CuAg2In2 in P-3m1
functional: HSE06
computed bandgap energy: 0.00 eV

LaAuSe₂(100) slab in Pbcm, orthorhombic, terminated by a half-occupied layer of Au, with Se beneath
functional: r²SCAN+rVV10
shift of the outer Au atoms toward the vacuum, relative to the slab midplane: -0.28 Å

Gd2Ge2O7 in P1
functional: r²SCAN
computed direct gap Eg^dir: 4.07 eV

CH8N4O4S in P-1, at 1.5 GPa
functional: r²SCAN+rVV10
computed bandgap energy: 5.83 eV

tungstia in P4̄2₁m, tetragonal, (100)-plane biaxial strain: -2.25%
functional: r²SCAN
remark: doubtful: the cells may differ in a second way, such as a distortion that only some of them made, so their differences needn't come from the stated change
computed smallest valence-to-conduction band gap at the same k-point: 2.097 eV
lab value: unstrained WO3 (P21/c): smallest direct gap 3.5 eV (direct optical gap, photoelectrochemical)

calcium zirconium trioxide in Cmcm, orthorhombic
functional: r²SCAN
hull distance: 35 meV atom⁻¹
E_coh: 6.82 eV atom⁻¹
calculated density: 4.55 g/cm3
lab value: CaZrO3 (perovskite type, Pnma): density 4.621 g/cm³ (X-ray cell volume)

LiMg₂SbP in P2₁, monoclinic
functional: rev-vdW-DF2
volume per atom: 21.6 Å³ per atom

CdZnGeO₄ in Pmc2₁, orthorhombic
functional: HSE06
remark: doubtful: it relaxed to a cell whose proportions differ from the given one's by over 8%
volume per atom: 12.7 Å³ per atom